C-type VP3O9 in Cc, neutral V vacancy, site 4a at 0 0.08 0, V-rich by r2SCAN+U => formation energy E$_{f}$ 9.81 eV
MoW$_{2}$TaSe$_{8}$ in Cm, no. 8, neutral W vacancy (V$_{\mathrm{W}}$) (site 1 of 2), supercell size: 24 atoms, reference: pure elements by r2SCAN+D3(BJ) => formation energy E$_{f}$ 4.76 eV
SnCoMn$_{2}$ in Imm2, no. 44, neutral Mn vacancy (V$_{\mathrm{Mn}}$), Wyck. 2b, frac. coords. 0 0.5 0.25, Mn-rich environment by r2SCAN => formation energy E$_{f}$ 0.47 eV
In6TeS2Se3 in Cm, neutral Te-on-S antisite (site 2 of 2), 36-atom cell, from the pure elements by r2SCAN+D4+SOC (remark: doubtful: it includes the strain energy of another functional's geometry) => formation energy E$_{f}$ 0.75 eV
Mo$_{5}$WN$_{3}$ in P3m1, no. 156, neutral W vacancy (V$_{\mathrm{W}}$), supercell size: 36 atoms, reference: pure elements by MACE-MPA-0 (machine-learned potential) => formation energy E$_{f}$ 0.98 eV
TiWCo8Al2 in P3m1, neutral Co-on-Al antisite (next to 3 Al, 12 Co and 1 Ti), 36-atom cell, from the pure elements by PBEsol => formation energy E$_{f}$ 1.25 eV
ordered Cs$_{0.5}$Rb$_{0.5}$CaBi in P4mm, no. 99, neutral Bi vacancy (V$_{\mathrm{Bi}}$) (site 1 of 2), supercell size: 24 atoms, reference: pure elements by PET-OMat-S (machine-learned potential) => formation energy E$_{f}$ 2.96 eV
PtSnHfSe$_{6}$, neutral Hf antisite on the Sn site (Hf$_{\mathrm{Sn}}$) in a sheet, supercell size: 36 atoms, reference: pure elements by HSE06 => formation energy E$_{f}$ -3.41 eV
PbPd$_{2}$Dy$_{2}$ in P4/mbm, no. 127, neutral Dy vacancy (V$_{\mathrm{Dy}}$), under dysprosium-rich conditions by r2SCAN => formation energy E$_{f}$ 3.24 eV
Sc$_{2}$LuYO$_{6}$ in R3, no. 146, neutral Sc self-interstitial (Sc$_{\mathrm{i}}$), supercell size: 40 atoms, reference: pure elements by HSE06 (remark: doubtful: it includes the strain energy of another functional's geometry) => formation energy E$_{f}$ 4.47 eV
Ca$_{6}$As$_{3}$O$_{2}$ in I4/mmm, no. 139, neutral Ca self-interstitial (Ca$_{\mathrm{i}}$), supercell size: 33 atoms, reference: pure elements by r2SCAN => formation energy E$_{f}$ -1.70 eV
ordered In$_{0.5}$Ga$_{0.5}$Se$_{0.75}$Te$_{0.25}$ in Pm, no. 6, neutral Se vacancy (V$_{\mathrm{Se}}$) (site 2 of 6), supercell size: 32 atoms, reference: pure elements by r2SCAN-L (remark: doubtful: it includes the strain energy of another functional's geometry) => formation energy E$_{f}$ 2.36 eV
Al$_{3}$In$_{4}$AsSb$_{6}$ in P1, no. 1, neutral As antisite on the In site (As$_{\mathrm{In}}$) (site 3 of 4), supercell size: 28 atoms, reference: pure elements by PET-OMat-S (machine-learned potential) => formation energy E$_{f}$ 1.15 eV
ordered Sn$_{0.4375}$Ge$_{0.4375}$Si$_{0.125}$ in P3m1, no. 156, neutral Ge vacancy (V$_{\mathrm{Ge}}$) (site 1 of 7), supercell size: 48 atoms, reference: pure elements by MACE-MPA-0 (machine-learned potential) => formation energy E$_{f}$ 1.27 eV
rock-salt VN in Fm-3m, neutral V vacancy, V-rich by r2SCAN => formation energy E$_{f}$ 1.78 eV
epsilon-tricobalt nitride, neutral N vacancy (V$_{\mathrm{N}}$), under nitrogen-rich conditions by r2SCAN => formation energy E$_{f}$ -0.22 eV
Nb3Ru in Pm-3n, neutral Ru vacancy, 32-atom cell, Ru-rich by PBEsol => formation energy E$_{f}$ 4.34 eV
ordered ScHf$_{0.5}$Zr$_{2}$Ti$_{0.5}$ in P4/mmm, no. 123, neutral interstitial He atom (He$_{\mathrm{i}}$), supercell size: 32 atoms, reference: pure elements by r2SCAN => formation energy E$_{f}$ 1.93 eV
Ti3RhN in Cmcm, neutral N vacancy, N-rich by r2SCAN => formation energy E$_{f}$ 4.55 eV
ordered In$_{0.5}$Ga$_{0.25}$Al$_{0.25}$P in Pc, no. 7, neutral Al self-interstitial (Al$_{\mathrm{i}}$), supercell size: 32 atoms, reference: pure elements by PBEsol => formation energy E$_{f}$ 2.74 eV
Hf$_{3}$Si$_{3}$N$_{8}$ in C2, no. 5, neutral N vacancy (V$_{\mathrm{N}}$) (site 3 of 4), supercell size: 28 atoms, reference: pure elements by PBEsol => formation energy E$_{f}$ 3.33 eV
Ga$_{3}$In$_{4}$As$_{4}$Sb$_{3}$ in Cm, no. 8, neutral As self-interstitial (As$_{\mathrm{i}}$), supercell size: 42 atoms, reference: pure elements by LDA (remark: doubtful: it includes the strain energy of another functional's geometry) => formation energy E$_{f}$ 2.35 eV
Y2AgZn4Al3 in P-4m2, neutral Zn vacancy (site 3 of 3), 30-atom cell, from the pure elements by optB88-vdW (remark: doubtful: it includes the strain energy of another functional's geometry) => formation energy E$_{f}$ 0.75 eV
Ga$_{6}$Te$_{3}$Se$_{2}$S in Cm, no. 8, neutral Se vacancy (V$_{\mathrm{Se}}$) (site 2 of 2), supercell size: 36 atoms, reference: pure elements by HSE06+D3(BJ) (remark: doubtful: it includes the strain energy of another functional's geometry) => formation energy E$_{f}$ 3.62 eV